Simulation summary

## monoclinic RbMoBr3Cl3 (Cm)
r2SCAN+U+rVV10 results
effective density of states for holes at T = 300 K: 3.5e+20 per cm³
VB1–VB2 splitting in the spin channel of the VBM: 0.03 eV
energy offset to the valence-band maximum of the other spin channel: 0.05 eV

## tetragonal BaSrZn2F8 (I-4)
DFT-r2SCAN results
EFG Vzz (Ba): -5.07 ×10²¹ V/m²
barium electric field gradient (EFG) asymmetry parameter: 0.00
magnitude of CQ(Ba): 28.9 MHz
frequency of the uppermost Ba NQR line: 14.5 MHz
EFG Vzz (Sr): -1.47 ×10²¹ V/m²
strontium electric field gradient (EFG) asymmetry parameter: 0.00

## orthorhombic CoBiS (Pmn21), biaxially strained by +2.25% in the (010) plane, cell otherwise fixed
DFT-PBEsol results
lowest zone-center optical phonon frequency (negative if imaginary): 79.40 1/cm

## PrDyYb2S6 (P21/m)
r2SCAN+rVV10 results
occupied S 3p band center relative to the Fermi level: -1.99 eV

## monoclinic Ca2MgTeS2 (C2/c)
r2SCAN+D3(BJ)-ATM results
directional harmonic mean hole mass ⟨1/mh*⟩⁻¹: 0.519 m_0

## La3Zn2Ga9 (Immm)
DFT-r2SCAN results
formation energy per atom: -0.55 eV/atom

## orthorhombic PbB4O7 (Pmn21), beryllium atom occupying a boron lattice site, Wyckoff site 4b, x = 0.25, y = 0.82, z = 0.97, growth conditions minimizing the defect formation energy
r2SCAN with HSE06 band edges results
remark: further charges may be stable
energy of defect formation with the Fermi level at the gap centre: -0.79 eV

## monoclinic CrPO4·H2O (C2/c)
r2SCAN + SOC results
MAE/V: 0.058 MJ/m³
spin-only magnetisation: 0.42 T

## a-Si0.76Sc0.24O1.88
DFT-HSE06 results
remark: a learned potential made the glass
calculated Eg (with band tails): 5.550 eV

## orthorhombic SrLaTiO4 (Aem2)
r2SCAN+U results
hole eff. mass (a direction): 1.1 m_0
b-axis hole mass mh,b: 3.4 m_0
m*h,∥c: 15 m_0

## monoclinic KBiW2O8 (C2/c)
r2SCAN shifted to the HSE06 gap + SOC results
direct absorption edge (α = 1 μm⁻¹): 3.78 eV
calculated optical absorption onset relative to Eg: 0.14 eV
direct absorption edge (α = 10 μm⁻¹): 3.82 eV
absorption coefficient at 589 nm from direct transitions: 0.00 per μm
photovoltaic efficiency limit of a 0.5 μm film from direct optical transitions: 0.3 %

## Ag6In3Al (P21/m)
DFT-r2SCAN results
plasma energy ħω_p: 6.17 eV
vF,rms: 9.41 ×10⁵ m/s
resistivity–mean free path product (ρλ): 13.1 ×10⁻¹⁶ Ω m²
minimum plasma frequency: 5.73 eV
ħω_p (max): 6.67 eV
product of bulk resistivity and mean free path (ρ0λ) along the optimal axis: 11.7 ×10⁻¹⁶ Ω m²

## Pm-3n Nb3Pt(111) on Fm-3m CdF2(111)
r2SCAN+rVV10 results
shortest film–substrate distance: 2.07 angstrom
interface dipole: -0.912 eV

## tetragonal Mg2CrPt9 (P4/mmm)
DFT-r2SCAN results
electronic density of states N(EF) with SO coupling: 0.96 per eV per atom
cohesive energy per atom with spin-orbit coupling (SOC): 4.94 eV/atom

## trigonal TiMo2SiC4 (P3m1)
DFT-PBEsol results
volume per atom: 12.1 Å^3/atom

## orthorhombic LaEu2Rh (Cmcm)
DFT-r2SCAN results
density of electronic states at εF: 0.59 per eV per atom